First-principles data

1. Bi3LaNb2O11PbTe (space group C2/m, no. 12): Meep, on r2SCAN wire-grid extinction ratio at 248 nm 38.0 dB, wire-grid transmittance at 248 nm 44 %